Calculated properties

NbMo2Te4Se2 (space group R3m, rhombohedral) by r2SCAN+rVV10 => number of 4d electrons per niobium atom in filled states 4.0, number of 4d electrons per molybdenum atom in filled states 5.5, centroid of the occupied Mo 4d PDOS (E_F = 0) -2.18 eV, number of 5s electrons per tellurium atom in filled states 1.8, centroid of the occupied Te 5s PDOS (E_F = 0) -11.18 eV, number of 5p electrons per tellurium atom in filled states 4.0
MoRuZn (space group I4mm) by r²SCAN => number of 4d electrons per molybdenum atom in filled states 5.4, centroid of the occupied Mo 4d PDOS (E_F = 0) -2.64 eV, number of 4d electrons per ruthenium atom in filled states 7.4, centroid of the occupied Ru 4d PDOS (E_F = 0) -2.99 eV, number of 3d electrons per zinc atom in filled states 9.9, centroid of the occupied Zn 3d PDOS (E_F = 0) -7.28 eV